Simulation summary

Hf3Nb3Sn2 (R32) (1/1 superlattice) was studied in HSE06 hybrid DFT, where its E_form equals -0.21 eV/atom.
Within r2SCAN meta-GGA, SrCa2Ga2Si2 (Immm) is found to have a Ga 4s orbital occupancy per atom of 1.2, a normalized first moment of the occupied Ga 4s projected density of states about EF of -7.03 eV, a Ga 4p orbital occupancy per atom of 2.7, a normalized first moment of the occupied Ga 4p projected density of states about EF of -2.83 eV, a Si 3p orbital occupancy per atom of 3.7 and a normalized first moment of the occupied Si 3p projected density of states about EF of -2.17 eV.
YCuZnIn (F-43m) was studied in r2SCAN meta-GGA, where its small-sphere absorption in water over the 400–700 nm range equals 14 μm²/μm³ and its small-sphere absorption in water over the 700–1350 nm range equals 5.9 μm²/μm³.
Within r²SCAN with HSE06 band edges, Fe(Ge) in argyrodite Ag8GeS6 (at the allowed chemical potentials that minimize its formation energy) (remark: further charges may be stable) is found to have a defect formation energy at the valence band maximum (q = 0) of 0.69 eV, a defect formation energy at the valence band maximum (q = -1) of 1.39 eV and a defect formation energy at the valence band maximum (q = -2) of 3.41 eV.
RbGaCr2O8 (C2/m) (temp. 300 K) was studied in r2SCAN meta-GGA, where its volumetric specific heat at constant volume equals 1.94 MJ/(m³ K).
Within r2SCAN meta-GGA, AuGa2 on Ga2AsSb(001) is found to have an areal energy density of the interface of 0.42 J/m^2.
Within DFT-LDA, YRu2P2 (I4/mmm) is found to have an E_form of -1.12 eV/atom.
Na2TlInCl4 (P2/m) was studied in r2SCAN meta-GGA (remark: doubtful), where its orientationally averaged effective hole mass (harmonic average) equals 1.169 m0.
Within r2SCAN meta-GGA, the LaP3N6(111) surface (Pa-3) is found to have an E_surf of 1.58 J/m^2.
Lu5Si3C (P63/mcm) was studied in r2SCAN meta-GGA, where its normalized first moment of the occupied C 2p projected density of states about EF equals -2.02 eV.
Within WC, VNiPd (Pmmn) is found to have an electronic DOS in a window of about ±0.4 eV centered on the Fermi energy of 0.887 states/eV per atom.
CdC2Br2 (R-3m) was studied in r²SCAN+D4, where its atomic volume equals 22.4 Å^3/atom.
Within r²SCAN+rVV10, C15H15N5O3Zn (P-1) is found to have a hole effective mass at 11° from [01−1] of 14 m0 and a valence-band hole effective mass at an angle of 16° to the reciprocal axis a* of 26 m0.
CrTaNbO6 (P42nm) was studied in HSE06 hybrid DFT, where its calculated electronic band gap equals 1.26 eV.
BaCoP2O7 (P-1) was studied in r²SCAN+U, where its mh* (30° from a) equals 24 m0.
Sc2NbPd9 (P4/mmm) was studied in r2SCAN meta-GGA (remark: metallic, and in good metals electrons carry most of the heat), where its bulk/shear modulus ratio equals 2.09, its longitudinal sound velocity vL equals 5.33 km/s, its vt equals 2.88 km/s, its mean sound speed equals 3.21 km/s, its Debye temperature (ΘD) equals 384 K and its minimum lattice contribution to the thermal conductivity equals 0.99 W m⁻¹ K⁻¹.